Simulation summary

r²SCAN+U, scaled to measurement gives tetragonal ZnZrP2O8 [I-4m2, tetragonal] a photoluminescence (PL) emission energy of divalent manganese from r2SCAN with a Hubbard U correction of 2.41 eV.
r²SCAN+U, scaled to measurement predicts that triclinic SnHf3Cd3Mg5O16 [P1, triclinic] has a photoluminescence (PL) emission energy of divalent manganese from r2SCAN with a Hubbard U correction of 2.52 eV.
r²SCAN+U, scaled to measurement predicts that tetragonal CaO2 [I4/mcm, tetragonal] (remark: relaxed in a mixed state, so perhaps too high) has a photoluminescence (PL) emission energy of divalent manganese from r2SCAN with a Hubbard U correction of 2.31 eV.
r²SCAN+U, scaled to measurement gives triclinic Ta3Zn4Sr8SbO20F4 [P1, triclinic] a photoluminescence (PL) emission energy of divalent manganese from r2SCAN with a Hubbard U correction of 1.67 eV.